Computed values

Ni3CuAl2 in P4/mmm / PBEsol+DMFT / Sommerfeld coefficient γ 8.118 mJ/(mol K²)
6H-perovskite Ba3ZnIr2O9 / DFT (r2SCAN) / constant-volume heat capacity (Cv, 50 K) 75 J/(mol K) / constant-volume heat capacity (Cv, 100 K) 164 J/(mol K) / constant-volume heat capacity (Cv, 200 K) 266 J/(mol K) / constant-volume heat capacity (Cv, 298 K) 312 J/(mol K) / constant-volume heat capacity (Cv, 600 K) 356 J/(mol K) / constant-volume heat capacity (Cv, 1000 K) 368 J/(mol K)